Calculated properties

La-Rh compound La2Rh (R-3m), -2.4% (0001) biaxial strain; PET-MAD-S 1.6 (machine-learned potential); lowest optical phonon at the zone centre (negative if imaginary): 71.53 cm⁻¹
manganese gallium germanide (Mn2GaGe) (I4mm); PET-OMat-S (machine-learned potential); lowest optical phonon at the zone centre (negative if imaginary): 95.29 cm⁻¹
Li2InAlSeS3 (P1), -0.8% biaxial strain in the (001) plane; HSE06 hybrid DFT; lowest optical phonon at the zone centre (negative if imaginary): 90.34 cm⁻¹
Cu2Al2SeS3 (C2), +2% uniaxial strain along [010]; r2SCAN meta-GGA; lowest optical phonon at the zone centre (negative if imaginary): 75.94 cm⁻¹
magnesium lead zinc selenide (MgPb2ZnSe4) (P-42m), fixed MgCd2ZnSe4 cell; PET-OMat-S (machine-learned potential); lowest optical phonon at the zone centre (negative if imaginary): -37.12 cm⁻¹
CdSn3S4 (P4/mmm); PET-OMat-S (machine-learned potential); lowest optical phonon at the zone centre (negative if imaginary): -53.58 cm⁻¹
Cd2Fe3Si (R-3m), +1.6% biaxial strain in the (0001) plane; r2SCAN meta-GGA; lowest optical phonon at the zone centre (negative if imaginary): 103.9 cm⁻¹
potassium barium indium bromide (KBa2InBr6) (R3); MACE-MPA-0 (machine-learned potential); lowest optical phonon at the zone centre (negative if imaginary): 35.05 cm⁻¹
Sr-Mg-Ag compound Sr3MgAg2 (P4/mmm); PET-MAD-S 1.6 (machine-learned potential); lowest optical phonon at the zone centre (negative if imaginary): 48.97 cm⁻¹
CaHN (Pnma); r2SCAN meta-GGA; lowest optical phonon at the zone centre (negative if imaginary): 138.2 cm⁻¹; mean electronic relative permittivity: 4.345; long-wavelength refractive index (mean over directions): 2.084
scandium silver telluride (ScAgTe2) (P3m1); GGA-PBEsol; lowest optical phonon at the zone centre (negative if imaginary): 57.86 cm⁻¹
yttrium scandium aluminum nitride (YScAl2N4) (R3m); SevenNet-0 (machine-learned potential); lowest optical phonon at the zone centre (negative if imaginary): 78.77 cm⁻¹
Pb3SnS4 (C2/m), -1.5% biaxial strain in the (001) plane; r2SCAN meta-GGA (remark: doubtful: the smearing may have much effect on the result); lowest optical phonon at the zone centre (negative if imaginary): -44.98 cm⁻¹
magnesium zinc nitride (Mg2ZnN2) (C2/m); r2SCAN meta-GGA; lowest optical phonon at the zone centre (negative if imaginary): 107.5 cm⁻¹
calcium cobalt silicide (CaCo2Si2) (I4/mmm), uniaxial strain ∥ [110]: +1%; HSE06 hybrid DFT; lowest optical phonon at the zone centre (negative if imaginary): 211.1 cm⁻¹
Y-Au-Pd compound YAuPd4 (F-43m); GGA-PBEsol; lowest optical phonon at the zone centre (negative if imaginary): 56.72 cm⁻¹
ruthenium diselenide (P4_2/mnm); MACE-MPA-0 (machine-learned potential); lowest optical phonon at the zone centre (negative if imaginary): 15.03 cm⁻¹
arsenic dioxide (Im-3m); rev-vdW-DF2; lowest optical phonon at the zone centre (negative if imaginary): 98.58 cm⁻¹
V-Au-Al compound VAuAl (P6_3/mmc); HSE12 (remark: not the ground state); lowest optical phonon at the zone centre (negative if imaginary): 77.08 cm⁻¹
lanthanum platinum boride (LaPt3B) (P4mm); PET-OMAD-S (machine-learned potential); lowest optical phonon at the zone centre (negative if imaginary): 73.96 cm⁻¹
niobium arsenide (I4_1md), -2% (110) biaxial strain; r2SCAN meta-GGA; lowest optical phonon at the zone centre (negative if imaginary): 150.8 cm⁻¹
corundum-type In2O3 (R-3c), -1.5% biaxial strain in the (11-20) plane; GGA-PBEsol; lowest optical phonon at the zone centre (negative if imaginary): 123.7 cm⁻¹
ScMo5 (P4/mmm); GGA-PBEsol; lowest optical phonon at the zone centre (negative if imaginary): 93.37 cm⁻¹; resistivity from phonons at 300 K (in the basal plane): 9.920 μΩ cm; resistivity from phonons at 300 K (along c): 25.49 μΩ cm; electron-phonon coupling constant λ: 0.371; electrons' mean free path at 300 K: 8.082 nm
Cd2Hg2SSe2Te (Amm2); Stillinger-Weber (force field); lowest optical phonon at the zone centre (negative if imaginary): 49.90 cm⁻¹
gallium(II) sulfide (R-3m), shear strain of +1.5% between the [11-20] and [0001] directions; rVV10; lowest optical phonon at the zone centre (negative if imaginary): 70.72 cm⁻¹
RbKAlF5 (Pmmm); r2SCAN+D3(BJ)-ATM; lowest optical phonon at the zone centre (negative if imaginary): 74.97 cm⁻¹; mean electronic relative permittivity: 1.849; long-wavelength refractive index (mean over directions): 1.360
Ba-Bi compound Ba2Bi3 (Immm); r2SCAN meta-GGA; lowest optical phonon at the zone centre (negative if imaginary): 41.34 cm⁻¹
Pd-Au-Zn compound PdAu2Zn2 (R-3m), -0.5% (0001) biaxial strain; r2SCAN meta-GGA; lowest optical phonon at the zone centre (negative if imaginary): 93.99 cm⁻¹
Ti-Pd-Ag compound Ti2PdAg (P4/mmm); MACE-MPA-0 (machine-learned potential); lowest optical phonon at the zone centre (negative if imaginary): 86.08 cm⁻¹
CaZrP2O8 (C2/m); MACE-MPA-0 (machine-learned potential); lowest optical phonon at the zone centre (negative if imaginary): 67.36 cm⁻¹
palladium telluride (Pd8Te) (I4/mmm), uniaxial [001] strain of +2%, laterally clamped; r2SCAN meta-GGA; lowest optical phonon at the zone centre (negative if imaginary): 47.19 cm⁻¹
Zr-Ti-Rh compound ZrTiRh (P4/nmm); PET-OMat-S (machine-learned potential); lowest optical phonon at the zone centre (negative if imaginary): 84.74 cm⁻¹